{"compound": "K2CdNiF6 (potassium cadmium nickel fluoride)", "space_group": "Fm-3m, no. 225", "method": "r2SCAN+U", "conventional cell volume (Z = 4) [Å³]": 589.2}
{"compound": "NaBaMgGaS4", "space_group": "I-4, no. 82", "method": "r2SCAN", "conventional cell volume (16 atoms) [Å³]": 386.2}